Sr₂InReO₆ in #14 by r²SCAN => effective mass of electrons 2.60 m₀